r²SCAN with HSE06 band edges run on Gd2S3-type O3Y2 (#62), O_i (remark: further charges may be stable) finished: trap level E_t − E_v (0/2-) = 1.71 eV, trap depth E_c − E_t (0/2-) = 2.57 eV
HSE06 run on ScAlO3 perovskite (Pnma), Eu on Sc's site finished: trap level E_t − E_v (0/-) = 4.65 eV, trap depth E_c − E_t (0/-) = 1.92 eV
HSE06 run on In2Si2O7 (C2/m), In vacancy finished: trap level E_t − E_v (2-/3-) = 2.38 eV, trap depth E_c − E_t (2-/3-) = 2.34 eV
HSE06 run on Dy2O3 (P-3m1), Dy vacancy (remark: further charges may be stable; 4f levels left out) finished: trap level E_t − E_v (3+/2+) = 0.08 eV, trap depth E_c − E_t (3+/2+) = 5.67 eV, trap level E_t − E_v (2+/+) = 0.77 eV, trap depth E_c − E_t (2+/+) = 4.98 eV, trap level E_t − E_v (+/-) = 1.17 eV, trap depth E_c − E_t (+/-) = 4.57 eV
HSE06 run on argyrodite Ag7PS6, Br_S, 4a (0.97, 0.97, 0.97) (remark: further charges may be stable) finished: trap level E_t − E_v (+/-) = 1.93 eV, trap depth E_c − E_t (+/-) = 0.04 eV
DD-RSH-CAM run on Br3CLiN2Sr2 (#227), Li_Sr (remark: further charges may be stable) finished: trap level E_t − E_v (0/-) = 1.49 eV, trap depth E_c − E_t (0/-) = 5.22 eV
r²SCAN+rVV10 with HSE06 band edges run on 2H-Se2W, Al_i (remark: further charges may be stable) finished: trap level E_t − E_v (2+/+) = 0.35 eV, trap depth E_c − E_t (2+/+) = 1.15 eV, trap level E_t − E_v (+/0) = 1.45 eV, trap depth E_c − E_t (+/0) = 0.06 eV
HSE06 run on O4PdS (#15), V_Pd (remark: further charges may be stable) finished: trap level E_t − E_v (-/2-) = 1.52 eV, trap depth E_c − E_t (-/2-) = 1.63 eV